{"formula": "rhombohedral PbZn2GeO6", "sg": "#146", "xc": "DFT (PBE)", "unit cell volume (hexagonal axes) [Å³]": 340.6, "number of atoms in the cell": 30, "volume per atom [Å³]": 11.35}
{"formula": "rhombohedral Al3ScO6", "sg": "#146", "xc": "DFT (PBEsol)", "unit cell volume (hexagonal axes, 30 atoms) [Å³]": 277.3}
{"formula": "tetragonal ZrSiTe", "sg": "#129", "xc": "DFT (r2SCAN)", "unit cell volume [Å³]": 139.7, "number of atoms in the cell": 6, "volume per atom [Å³]": 23.28}
{"formula": "trigonal Zn2Pt2YSr", "sg": "#164", "xc": "hybrid DFT (HSE06)", "unit cell volume [Å³]": 133.6, "number of atoms in the cell": 6}
{"formula": "monoclinic W18O49", "sg": "#10", "xc": "MS2", "unit cell volume [Å³]": 881.1, "number of atoms in the cell": 67, "volume per atom [Å³]": 13.15}
{"formula": "orthorhombic Ag7Ca2", "sg": "#63", "xc": "DFT (r2SCAN)", "unit cell volume (36 atoms) [Å³]": 736.6}
{"formula": "trigonal TiO2", "sg": "#152", "xc": "DFT (PBEsol)", "unit cell volume (9 atoms) [Å³]": 174.8, "volume per atom [Å³]": 19.43}
{"formula": "monoclinic TiLa2MgO6", "sg": "#12", "xc": "DFT (PBEsol)", "unit cell volume [Å³]": 239.6, "number of atoms in the cell": 20, "volume per atom [Å³]": 11.98}
{"formula": "monoclinic NbAs2", "sg": "#12", "xc": "DFT (PBEsol)", "unit cell volume (Z = 4) [Å³]": 212.5}
{"formula": "cubic MoLi2Se4", "sg": "#227", "xc": "DFT (r2SCAN)", "unit cell volume [Å³]": 1311, "number of atoms in the cell": 56}
{"formula": "tetragonal Mg4Eu3Sr", "sg": "#123", "xc": "HISS", "unit cell volume (Z = 1) [Å³]": 288.6, "volume per atom [Å³]": 36.07}
{"formula": "monoclinic Sc4O3Se2S", "sg": "#5", "xc": "SevenNet-l3i5 (machine-learned potential)", "unit cell volume [Å³]": 340.5, "number of formula units Z": 2}
{"formula": "monoclinic MoTl2Cl2F4", "sg": "#12", "xc": "r2SCAN+U", "unit cell volume (18 atoms) [Å³]": 378.5}
{"formula": "tetragonal CuRh2Sb", "sg": "#139", "xc": "DFT (r2SCAN)", "unit cell volume [Å³]": 116.9, "number of formula units Z": 2}
{"formula": "monoclinic GaCd2AgO4", "sg": "#5", "xc": "MACE-MPA-0 (machine-learned potential)", "unit cell volume (16 atoms) [Å³]": 249.8}
{"formula": "tetragonal HfPbN2", "sg": "#129", "xc": "DFT (PBEsol)", "unit cell volume [Å³]": 126.1, "number of formula units Z": 2, "volume per atom [Å³]": 15.76}
{"formula": "hexagonal Zn2CoHf6", "sg": "#189", "xc": "DFT (r2SCAN)", "unit cell volume [Å³]": 171.0, "number of atoms in the cell": 9}
{"formula": "monoclinic ZnBe2MgSeS3", "sg": "#8", "xc": "DFT (r2SCAN)", "unit cell volume [Å³]": 293.1, "number of formula units Z": 2}
{"formula": "tetragonal AlIr8", "sg": "#139", "xc": "PET-OMat-S (machine-learned potential)", "unit cell volume (18 atoms) [Å³]": 260.7, "volume per atom [Å³]": 14.48}
{"formula": "CaPtAuGe2", "sg": "P4/nmm", "xc": "DFT (r2SCAN)", "unit cell volume (10 atoms) [Å³]": 195.9}
{"formula": "monoclinic InGeI2Br", "sg": "#8", "xc": "DFT (PBEsol)", "unit cell volume (20 atoms) [Å³]": 683.7}
{"formula": "monoclinic Al7Cu6Ni", "sg": "#10", "xc": "DFT (r2SCAN)", "unit cell volume (Z = 1) [Å³]": 177.9}
{"formula": "hexagonal Al3MnTiZr2", "sg": "#183", "xc": "SevenNet-l3i5 (machine-learned potential)", "remark": "doubtful: this method may have relaxed the cell to another structure than the given one", "unit cell volume (Z = 1) [Å³]": 124.4}
{"formula": "cubic Fe2Mo3N", "sg": "#213", "xc": "DFT (r2SCAN)", "unit cell volume (Z = 4) [Å³]": 300.7}